Computed values

Q: What does r2SCAN+rVV10 give for amorphous SiBLiOx (Si:B:Li = 79:11:10) (remark: a learned potential made the glass)?
A: The longitudinal acoustic velocity is 5.58 km/s and the transverse elastic wave velocity is 3.47 km/s.